DFT results

We ran r2SCAN on gallium (space group No. 2) and found that its Ga 4s partial density of states at the Fermi level per eV per Ga atom is 0.079 and its Ga 4p partial density of states at the Fermi level per eV per Ga atom is 0.25.